- NbVRh4Sn2 (space group Cmmm): RPA@PBEsol (remark: not the ground state; doubtful: it includes the strain energy of another functional's geometry) E_f -0.53 eV atom⁻¹
- Y6GaS5 (space group C2/m): r2SCAN reflectance at 450 nm 31 %, reflectance at 550 nm 35 %, reflectance at 633 nm 40 %, reflectance at 650 nm 41 %
- melt-quenched amorphous 68.2ZnO-13.6In2O3-18.2WO3 (mol%): r2SCAN+rVV10 (remark: a learned potential made the glass) mass density 6.40 g/cm³
- HfPd8 (space group I4/mmm): r2SCAN Hf 5d PDOS at EF (states/eV/Hf atom) 0.25, Pd 4d PDOS at EF (states/eV/Pd atom) 0.79
- Ca5MgBr12 (space group C2/m): r2SCAN+rVV10 E_hull 8 meV per atom, E_coh 3.90 eV atom⁻¹, ρ 3.50 g/cm³
- melt-quenched amorphous 63.2ZnO-33.2SnO2-3.6Al2O3 (mol%): r2SCAN+rVV10 (remark: a learned potential made the glass; this method failed its lab check; its conductivities tend to be low) Allen-Feldman thermal conductivity at 100 K 0.454 W/m·K, Allen-Feldman thermal conductivity at 150 K 0.597 W/m·K, Allen-Feldman thermal conductivity at 200 K 0.695 W/m·K, Allen-Feldman thermal conductivity at 250 K 0.762 W/m·K, Allen-Feldman thermal conductivity at 400 K 0.865 W/m·K, Allen-Feldman thermal conductivity at 500 K 0.895 W/m·K
- Ta3Al2N (space group P4_132): r2SCAN r²SCAN ΔE_ads(H) -1.38 eV
- Mg3ZrPt4 (space group P4/mmm): r2SCAN product of resistivity and electron mean free path along the least favourable axis 15.7 ×10⁻¹⁶ Ω m²
- NbCrSi (space group Pnma): r2SCAN E_f -0.49 eV atom⁻¹
- LaZn3N3 (space group P6_3/mmc): r2SCAN pressure coefficient of the band gap dE_g/dP 18.7 meV/GPa, calculated slope of Eg versus the natural logarithm of volume -2.57 eV, calculated logarithmic volume derivative of the minimum direct bandgap -2.57 eV, K 137 GPa
- HfTiMoPt (space group P4mm): LDA (remark: doubtful: it includes the strain energy of another functional's geometry) E_f -0.59 eV atom⁻¹
- YCoO3 (space group Pnma), at 300 K: r2SCAN+U median mean free path Λ of thermal energy carriers 66 nm, v_median of heat-carrying phonons 3.9 km s⁻¹, median τph (heat carriers) 13 ps
- HfZrCN (space group I4_1md): PBEsol frequency of the lowest Γ-point optical mode (negative values denote imaginary frequencies) 158.3 cm^-1, basal-plane resistivity due to electron-phonon scattering at 300 K 10.43 micro-ohm cm, phonon resistivity ρph parallel to c at T = 300 K 16.66 micro-ohm cm, electron-phonon coupling strength λ 0.392, electronic mean free path at T = 300 K 10.37 nm
- Ba2ZrPtO6 (space group Fm-3m): r2SCAN volume per atom 13.8 Å3/atom
- ScMoO4 (space group Pbcn): r2SCAN+U density of states effective mass for electrons 2.0 m_0, Nc at 300 K 7.2e+19 cm⁻³, energy of the next same-spin conduction band above the lowest conduction band 0.06 eV, hole effective mass 3.1 m_0, valence-band density-of-states effective mass 5.9 m_0, effective density of states in the valence band at 300 K 3.6e+20 cm⁻³
- Ca2AuP (space group Fm-3m): PET-OMAD-S (machine-learned potential) shear modulus (VRH average) 32.11 GPa, aggregate Young's modulus Y (VRH) 81.31 GPa, single-crystal elastic constant C11 124.5 GPa, single-crystal elastic constant C12 24.60 GPa, single-crystal elastic constant C44 23.71 GPa, Hill-averaged Poisson ratio 0.266